| crystal | symmetry | functional | largest persistent d-electron local moment in the paramagnet [μB] | largest instantaneous d-shell moment m<sub>inst</sub> [μB] | effective mass enhancement |
|---|---|---|---|---|---|
| tetragonal TiIr | #123 | PBEsol+DMFT | 0.135 | 1.569 | 1.123 |